Sr5In4 (C2/m); DFT-r2SCAN; bulk resistivity times mean free path along the axis where the product is largest 63.6 ×10⁻¹⁶ Ω m²
Sc3Zr3FeSb2 (P-62m); DFT-r2SCAN; bulk resistivity times mean free path along the axis where the product is largest 44.8 ×10⁻¹⁶ Ω m²; current spin polarisation P 38 %
Re4As6S3 (#160); r2SCAN+rVV10; heat of formation -0.36 eV atom⁻¹
PbTa3S6 (P63/mcm); DFT-r2SCAN; CIELAB lightness 63; a* coordinate in CIELAB color space 5; b* value -1; CIELAB chroma C* 5
TlYCo2Cl8 (#148); r2SCAN+U+rVV10; energy offset ΔE to the next same-spin valence band 0.02 eV
chromium trioxide (#40); r2SCAN+rVV10; E_above_hull 43 meV atom⁻¹; cohesive energy of the solid 4.73 eV atom⁻¹; ρ_calc 3.02 g cm⁻³; vs expt.: cohesive energy = 1733.6 kJ/mol (standard enthalpy of atomisation at 298 K), density = 2.81 g/cm³ (orthorhombic)
Mg3Rh4Si (#139); DFT-r2SCAN; temperature coefficient of resistivity at 300 K 0.38 % per K; ρ(77 K) 0.64 uOhm cm; 8 nm wire resistivity at 300 K along the best of three axes 18 uOhm cm; 300 K current-weighted mean free path of conduction electrons 25 nm; Drude momentum relaxation time at 300 K 30 fs; κ_e (Wiedemann–Franz, 300 K) 160 W/(m K)
Mn3PtO8 (R-3m); r2SCAN+U+rVV10; Mn-projected mean phonon frequency 328 cm^-1; Pt-projected mean phonon frequency 198 cm^-1; O-projected mean phonon frequency 501 cm^-1